Calculations on hexagonal Nd3MnGaS7 [P63, no. 173] with r²SCAN yield a highest magnon speed of 18 km/s and a lowest magnon propagation speed of 1.4 km/s.